{"compound": "lutetium chloride", "space_group": "C2/m", "method": "rev-vdW-DF2", "unit-cell volume [Å³]": 458.2, "number of atoms in the cell": 16, "volume per atom [Å³]": 28.64}
{"compound": "SrPt₂B₂", "space_group": "Fddd", "method": "PET-OMat-S (machine-learned potential)", "unit cell volume (Z = 8) [Å³]": 654.5}
{"compound": "In₈AlGaAs₁₀", "space_group": "Cm", "method": "r²SCAN", "unit cell volume [Å³]": 1090, "number of atoms in the cell": 40}
{"compound": "Zr₃TiPd₂", "space_group": "P4mm", "method": "r²SCAN", "volume of the unit cell [Å³]": 114.1, "number of formula units Z": 1, "volume per atom [Å³]": 19.01}
{"compound": "double perovskite Ba₂MnReO₆", "method": "r2SCAN+U", "cell volume V [Å³]": 548.0, "number of atoms in the cell": 40}
{"compound": "ZrSn₂S₆", "space_group": "C2/m", "method": "rev-vdW-DF2", "conventional cell volume (18 atoms) [Å³]": 414.9}
{"compound": "Nb2ZrVB3", "space_group": "Cm", "method": "PET-OMAD-S (machine-learned potential)", "unit-cell volume [Å³]": 187.2, "number of atoms in the cell": 14}
{"compound": "NbMo2SiC4", "space_group": "P3m1", "method": "PBEsol", "cell volume V (8 atoms) [Å³]": 96.49}
{"compound": "La₃Y₃In₃Mg₂Al", "space_group": "Imm2", "method": "HSEsol", "cell volume V (24 atoms) [Å³]": 657.0, "volume per atom [Å³]": 27.38}
{"compound": "CuMg₅Cl₁₂", "space_group": "C2/m", "method": "r2SCAN+U+rVV10", "unit cell volume (36 atoms) [Å³]": 785.9}
{"compound": "1T-chromium ditelluride", "method": "r2SCAN0", "volume of the unit cell (Z = 1) [Å³]": 80.82}
{"compound": "Sc₂HfIn", "space_group": "P4/mmm", "method": "LDA", "conventional cell volume (Z = 1) [Å³]": 84.61, "volume per atom [Å³]": 21.15}
{"compound": "PrFeGa3", "space_group": "P4/mmm", "method": "PBE", "volume of the unit cell [Å³]": 279.6, "number of atoms in the cell": 15}
{"compound": "VTa₈", "space_group": "I4/mmm", "method": "PET-OMAD-S (machine-learned potential)", "cell volume V (18 atoms) [Å³]": 309.4}
{"compound": "In₂HfS₅", "space_group": "P3̄m1", "method": "r2SCAN+rVV10", "volume of the conventional unit cell (Z = 2) [Å³]": 376.6}
{"compound": "Mg₃ZnS₄", "space_group": "C2/m", "method": "r²SCAN", "conventional cell volume [Å³]": 275.2, "number of formula units Z": 2}
{"compound": "InAl₄N₂P₃", "space_group": "R3m", "method": "HSE06", "conventional cell volume (hexagonal axes, 30 atoms) [Å³]": 515.1}
{"compound": "CdZnS₂", "space_group": "P3m1", "method": "Stillinger-Weber (force field)", "conventional cell volume [Å³]": 88.64, "number of formula units Z": 1}
{"compound": "WMoRu₂", "space_group": "P4/mmm", "method": "LDA", "unit cell volume [Å³]": 56.81, "number of atoms in the cell": 4}
{"compound": "germanium-III", "method": "PBEsol", "cell volume V (12 atoms) [Å³]": 248.1}
{"compound": "iridium monoboride", "space_group": "Cmcm", "method": "r2SCAN+rVV10+SOC", "volume of the unit cell (8 atoms) [Å³]": 82.05}
{"compound": "C₁₀H₈Br₂Cl₂N₂Pt", "space_group": "P1̄", "method": "r2SCAN+rVV10", "unit cell volume [Å³]": 638.5, "number of atoms in the cell": 50}
{"compound": "BiSc3Se2Te4", "space_group": "Pm", "method": "PBE", "unit cell volume (Z = 1) [Å³]": 315.7}
{"compound": "ZrSiC₂", "space_group": "P4/mmm", "method": "PW91", "cell volume V [Å³]": 45.83, "number of atoms in the cell": 4}